Computed values

HSE06 run on HfO2 [Pca21], Si on Hf's site next to interstitial H finished: association energy for (Si_Hf-H_i)⁺¹ from Si_Hf⁰ + H_i⁺¹ (positive = bound) = 0.82 eV, association energy for (Si_Hf-H_i)⁻¹ from Si_Hf⁰ + H_i⁻¹ (positive = bound) = 1.59 eV